First-principles data

LaRu₂Ga₂B (space group P4/mmm) by r²SCAN → unit cell volume (Z = 1) 99.48 Å³, volume per atom 16.58 Å³